Calculations on TaTcOsGe in F-43m with r²SCAN with spin-orbit coupling yield an inversion energy by r2SCAN (negative if inverted) of -0.05 eV.